{"formula": "ordered Si0.5Ge0.5", "sg": "P-6m2, hexagonal", "xc": "PET-MAD-S 1.6 (machine-learned potential)", "unit cell volume (4 atoms) [Å³]": 85.54}
{"formula": "Ga1 Se1 Te1 Tl1", "sg": "P4/mbm, tetragonal", "xc": "LDA", "unit cell volume [Å³]": 430.7, "number of formula units Z": 4}